With r²SCAN, we obtain for Ba₂Mg in P4/mmm a bulk modulus B0 of 12 GPa. With r²SCAN+D4, we obtain for TeSe₂ in R3̄m a bulk modulus B0 of 28 GPa. With r²SCAN, we obtain for BaZnIn₃ in I4mm a bulk modulus B0 of 44 GPa. With r²SCAN+U, we obtain for Mn6O5F7 in Amm2 a bulk modulus B0 of 124 GPa.